First-principles data

[PBEsol] cubic AlKSi [F-43m, #216]: wavenumber of the lowest-lying optical phonon at the Brillouin zone centre (negative if imaginary) = 225.8 cm-1